DFT results

EuIrP (P213); r2SCAN meta-GGA; site moments (Eu) 6.72 μB; site moments (Ir) -0.05 μB
CsLiYBr5 (C2/c); r2SCAN+rVV10; quadrupole coupling size (Li) 0.033 MHz; highest NQR line (Li) 0.018 MHz; field gradient Vzz (Y) 2.01 ×10²¹ V/m²; field gradient's asymmetry (Y) 0.94
ordered InGa0.5Al0.5O3 (Cm), (010) biaxial strain, ε = +1%; mBJ; electron effective mass 0.35 m_e
Cs3Nb2AsSe11 (Cc); BEEF-vdW; formation energy -0.78 eV/atom
SnSi5 (I-4m2), +1.2% uniaxial deformation along [110]; GFN1-xTB (tight binding); volume 23.5 Å³/atom
MoFe3Al8(110) (P4/mmm); r2SCAN meta-GGA; surface energy 1.60 J/m2
RhAuZn2 (P4/mmm); PBEsol with spin–orbit coupling; plasma energy 4.5 eV; root mean square Fermi speed 0.77 ×10⁶ m/s; states of both spins at Fermi level 0.19 per eV per atom; electron phonon coupling lambda 0.15; transport electron phonon coupling 0.15; phonon energy below which half of the transport coupling lies 12 meV
MgGaAlTe2Se2 (C2); r2SCAN+rVV10; energy above hull 45 meV/atom; cohesive energy 3.53 eV/atom; density 4.44 g/cm³; formation energy with spin-orbit coupling -0.814 eV/atom